- Mg3V2O8 (C2/m): r²SCAN B$_0$ 127 GPa
- Al (111) on top of BaF$_2$ (111): r²SCAN+rVV10 with HSE06 band edges Φ$_{Bn}$ 2.23 eV
- BaGa$_2$O$_6$Si (C2/c): HSE theoretical E$_g$ 4.78 eV
- Mg$_2$Pd$_9$Sb (P4/mmm): r²SCAN principal EFG component V$_{zz}$ at the Mg site 0.13 ×10²¹ V/m², quadrupole asymmetry parameter for magnesium 0.00, modulus of the magnesium nuclear quadrupole coupling e²Qq/h 0.635 MHz, highest NQR transition frequency for Mg 0.191 MHz, principal EFG component V$_{zz}$ at the Sb site 0.84 ×10²¹ V/m², quadrupole asymmetry parameter for antimony 0.00
- IrNb$_2$PtSi$_2$ (Pmc2$_1$), m/n superlattice, m = 1, n = 1: r²SCAN E$_{form}$ -0.90 eV/atom
- Al$_5$N$_6$Sc (P-4m2), (110) in-plane biaxial strain of -0.8%: HSE theoretical E$_g$ 3.83 eV
- Ag$_2$O$_5$Te (Cc), temp. 300 K: r²SCAN a-axis lattice thermal conductivity of a single 100 nm grain 1.4 W/m-K, phonon thermal conductivity in the b direction inside one 100 nm grain 1.1 W/m-K, intragrain lattice thermal conductivity along c for a grain size of 100 nm 1.4 W/m-K
- CuAu-ordered AlCuSe$_2$, holes: r²SCAN+SOC Seebeck coefficient at 300 K and a carrier concentration of 1e+18 cm⁻³ 497 uV/K, Seebeck coefficient at 300 K and a carrier concentration of 1e+19 cm⁻³ 308 uV/K, Seebeck coefficient at 300 K and a carrier concentration of 1e+20 cm⁻³ 159 uV/K, Seebeck coefficient at 300 K and a carrier concentration of 1e+21 cm⁻³ 58 uV/K